compound	space group	functional	remark	result
orthorhombic gadolinium molybdenum oxide Gd<sub>4</sub>Mo<sub>4</sub>O<sub>11</sub>	No. 55	r2SCAN meta-GGA	the magnetic order is undecided	total spin moment 0.00 μB per formula unit
monoclinic indium tungsten oxide In<sub>2</sub>WO<sub>4</sub>	No. 5	r2SCAN+rVV10	-	magnetic moment 0.00 μB/formula unit